* CuAcOS in P4/nmm, No. 129: MACE-MPA-0 (machine-learned potential) unit-cell volume (Z = 2) 149.9 Å³
* SrSe3 in P-421m: HSE unit-cell volume 209.3 Å³, number of atoms in the cell 8
* AlInAsSb in P3m1, No. 156: GGA-PBEsol unit-cell volume 114.4 Å³, number of atoms in the cell 4
* Mg3HgS4 in Cmmm: PBEsol+D3(BJ) unit-cell volume 286.5 Å³, number of atoms in the cell 16
* WZnN2 in P63mc, No. 186: HSE06+D3 unit-cell volume 81.44 Å³, number of atoms in the cell 8
* HfCdSi2O7 in C2, No. 5: GGA-PBEsol unit-cell volume 268.5 Å³, number of atoms in the cell 22, volume per atom 12.20 Å³
* Na5Au3O4 in I4/mmm, No. 139: GGA-PBE unit-cell volume (Z = 2) 393.1 Å³, volume per atom 16.38 Å³
* bismuth telluride iodide in P3m1, No. 156: PBE+D3 unit-cell volume (Z = 1) 111.6 Å³
* Al5VTi6 in P2/m, No. 10: r²SCAN unit-cell volume (Z = 1) 191.1 Å³
* In5P4Sb in I-4m2, No. 119: N12 unit-cell volume 533.8 Å³, number of formula units Z 2
* Sn6HgRh5 in P4/mmm, No. 123: r²SCAN unit-cell volume 226.1 Å³, number of formula units Z 1
* AlPd2Mg in P4/mmm, No. 123: r²SCAN unit-cell volume 59.28 Å³, number of atoms in the cell 4
* Sn2BaGe4 in Cmcm, No. 63: r2SCAN+rVV10 unit-cell volume (28 atoms) 708.4 Å³
* InMgSe2I in P2/m, No. 10: PBE+D3(BJ) unit-cell volume (Z = 1) 144.6 Å³
* alpha-nickel monosulfide in P63/mmc, No. 194: SevenNet-0 (machine-learned potential) unit-cell volume 53.09 Å³, number of atoms in the cell 4
* Ni3AuS in Pm-3m: SOGGA unit-cell volume 66.80 Å³, number of formula units Z 1
* U3Cs2Si2O13 in R-3m, No. 166: r2SCAN+U unit-cell volume (hexagonal axes) 1033 Å³, number of atoms in the cell 60
* BiCs in P4122, No. 91: GGA-PBE unit-cell volume 573.6 Å³, number of formula units Z 4
* Ba2TiPtO6 in Fm-3m: GGA-PBEsol unit-cell volume 505.2 Å³, number of atoms in the cell 40
* GaB2As3 in Cmc21, No. 36: GGA-PBEsol unit-cell volume (24 atoms) 389.2 Å³, volume per atom 16.22 Å³
* LiBO2 in R3: r²SCAN unit-cell volume (hexagonal axes, 36 atoms) 398.9 Å³
* Fe4NdC in Pnma, No. 62: GGA-PBE unit-cell volume (24 atoms) 312.7 Å³
* TlBi2O4Br in Pba2: r2SCAN+rVV10 unit-cell volume 287.0 Å³, number of formula units Z 2
* AuBSe2 in I-42d: GGA-PBEsol unit-cell volume 298.5 Å³, number of atoms in the cell 16